We ran r2SCAN on Mg3Mn4ScTi4O16 [P2/m] and found that its unit cell volume is 313.0 Å³ and its number of formula units Z is 1.

When Ti<sub>3</sub>WRu<sub>2</sub> intermetallic [P4/mmm] is calculated with PBEsol, the volume of the unit cell is 87.57 Å³ and the number of atoms in the cell is 6.

We ran r²SCAN+rVV10 on KAgO<sub>2</sub> (potassium silver oxide) [Cmcm] and found that its cell volume is 285.8 Å³, its number of atoms in the cell is 16 and its volume per atom is 17.86 Å³.

We ran optB88-vdW on HfTa<sub>4</sub>NbC<sub>6</sub> (hafnium tantalum niobium carbide) [P3m1] and found that its unit cell volume (Z = 1) is 137.8 Å³.

We ran LDA on CsCl-type PtAl and found that its unit cell volume is 28.03 Å³ and its number of atoms in the cell is 2.

We ran r²SCAN+U on MgGaVO4 [Imma] and found that its unit cell volume (28 atoms) is 288.1 Å³ and its volume per atom is 10.29 Å³.

When AuCr<sub>2</sub>HS<sub>4</sub> [P-6m2] is calculated with r2SCAN, the unit-cell volume (Z = 1) is 140.6 Å³ and the volume per atom is 17.57 Å³.

When Na<sub>2</sub>InH<sub>5</sub> (sodium indium hydride) [P4/mmm] is calculated with HSE06, the unit-cell volume (Z = 1) is 118.7 Å³.

We ran r2SCAN on NdB<sub>6</sub> (neodymium hexaboride) [Pm-3m] and found that its cell volume is 70.35 Å³ and its number of atoms in the cell is 7.

We ran MACE-MPA-0 (machine-learned potential) on Ga<sub>2</sub>AlBN<sub>4</sub> [Cm] and found that its unit cell volume (Z = 2) is 158.1 Å³.

When LaWON<sub>2</sub> [P2<sub>1</sub>/c] is calculated with r2SCAN, the volume of the unit cell (40 atoms) is 509.2 Å³.

When GeSi<sub>6</sub>C<sub>7</sub> [I-4m2] is calculated with PBE, the unit cell volume is 300.2 Å³ and the number of formula units Z is 2.